First-principles data

Calculations on TcAuAl<sub>2</sub> (space group P4/mmm, no. 123) with r2SCAN meta-GGA yield a volume of 14 Å³ per atom.
Calculations on K2Cu4O3 (space group I-4m2) (temperature: 300, grain: 20) with Boltzmann equation in PET-MAD, on a structure that the potential relaxed and DFT didn't yield a share of the lattice thermal conductivity that is tunnelling between modes at 300 K by the Boltzmann equation in a learned potential of 32.74 %, a share of the heat-carrying phonons' scattering that is by four-phonon collisions at 300 K by the Boltzmann equation in a learned potential of 10.8 %, a free path beyond which half of the heat is carried at 300 K by the Boltzmann equation in a learned potential of 12.4 nm, a lattice thermal conductivity along a at 300 K by the Boltzmann equation in a learned potential of 0.69 W/(m K), a lattice thermal conductivity along b at 300 K by the Boltzmann equation in a learned potential of 0.69 W/(m K) and a lattice thermal conductivity along c at 300 K by the Boltzmann equation in a learned potential of 1.12 W/(m K).